First-principles data

When Cr2GaC MAX phase [P63/mmc] is calculated with PET-OMat-S (machine-learned potential), the unit cell volume is 89.48 Å³ and the number of formula units Z is 2.
We ran r²SCAN on HfMo [Fd-3m, #227] and found that its cell volume V is 289.2 Å³ and its number of atoms in the cell is 16.
We ran r2SCAN+rVV10 on CuSnP [P-3m1, #164] and found that its unit-cell volume is 1338 Å³ and its number of formula units Z is 24.
When Cu3(TeO3)2Br2 [C2/m] is calculated with r2SCAN+rVV10, the conventional cell volume is 449.5 Å³ and the number of formula units Z is 2.
We ran HISS on Hg5SSe4 [R3m, #160] and found that its unit cell volume (hexagonal axes) is 843.3 Å³ and its number of atoms in the cell is 30.
When Ba3Au [Cmcm, #63] is calculated with r²SCAN, the unit cell volume is 786.3 Å³ and the number of formula units Z is 4.
When Cd3BeO4 [Pnma] is calculated with r²SCAN, the unit cell volume is 425.9 Å³ and the number of atoms in the cell is 32.
We ran PET-OMat-S (machine-learned potential) on PdTeSe [C2/m, #12] and found that its unit-cell volume (Z = 4) is 274.9 Å³ and its volume per atom is 22.91 Å³.
We ran PET-MAD-S 1.6 (machine-learned potential) on In2AlN3 [P3m1] and found that its cell volume V is 82.75 Å³ and its number of atoms in the cell is 6.
We ran r²SCAN on NaBeAs [P-6m2, #187] and found that its cell volume is 57.06 Å³, its number of formula units Z is 1 and its volume per atom is 19.02 Å³.
We ran MACE-MPA-0 (machine-learned potential) on Mn5Fe [Amm2, #38] and found that its cell volume V is 129.4 Å³ and its number of formula units Z is 2.
We ran r2SCAN+rVV10 on Cu4CrSe5 [P-3m1, #164] and found that its volume of the unit cell (Z = 1) is 195.0 Å³.
When Mg3Rh2Ir [Cmmm, #65] is calculated with r²SCAN, the volume of the unit cell is 177.1 Å³ and the number of formula units Z is 2.
We ran r²SCAN on ZnSc6S4 [Cmcm, #63] and found that its unit cell volume is 828.5 Å³, its number of atoms in the cell is 44 and its volume per atom is 18.83 Å³.
When full-Heusler MnCo2Al is calculated with MACE-MPA-0 (machine-learned potential), the unit cell volume is 187.3 Å³ and the number of formula units Z is 4.
When Sc4N3 [Pm-3m, #221] is calculated with r²SCAN, the cell volume (Z = 1) is 91.20 Å³.